Formula	Symmetry	Theory	Effective density of states for holes at T = 300 K [cm⁻³]	Spacing between the uppermost valence band and the next one of like spin [eV]	Absolute energy difference between the majority- and minority-spin VBMs [eV]
TlCrGeSe3	P21/m	r²SCAN+rVV10	2.3e+19	0.51	0.16
CrPaTiO6	P-31c	r²SCAN+U	1.2e+20	0.16	0.22
LiCuV4O12	C2	DFT (r2SCAN)	8.6e+19	0.14	0.14
Li2CuP4O12	P-1	DFT (r2SCAN)	2.9e+20	0.58	0.43
CsTlUBr6	P-31c	r²SCAN+U	1.6e+20	0.00	0.68
C16H26Cl2CoN2O2	P-1	r²SCAN+rVV10	1.6e+20	0.08	0.05
Sr10Mg4FeMo5O30	P-1	r²SCAN+U	3.4e+20	1.28	0.08
Rb3ScCr2Se6	C2/m	r²SCAN+rVV10	4.4e+19	0.00	0.10
Eu2MgH6	P-3m1	DFT (r2SCAN)	8.9e+19	0.06	2.51
GdAg3Cl6	C2	r²SCAN+rVV10	6.1e+20	0.05	0.00
Na2PaU2Se6	C2/m	r²SCAN+rVV10	8.7e+20	0.00	2.10
Rb2UBr5F	Cm	r²SCAN+U	2.5e+20	0.05	1.06
C8H8Cl2CoN4S2	C2/c	r²SCAN+rVV10	8.5e+20	0.00	0.37
Ba4Sr2La2Co4O15	Cc	r²SCAN+U	7e+20	0.00	0.05
Rb2NpBr4Cl2	C2/m	r²SCAN+rVV10	1.9e+20	0.01	0.70
ZnNi9O10	P-1	r²SCAN+U	1.4e+20	0.10	0.27